Simulation summary

Calculations on a dilute As solute in SiW (space group No. 129) with DFT-r2SCAN yield a solution enthalpy ΔH_sol of arsenic of 0.35 eV, an E_sol(As) at the solubility limit of 0.51 eV, a relaxation volume of the As solute of 2.7 Å3 and a heat of solution at saturation minus that from the element of 0.16 eV.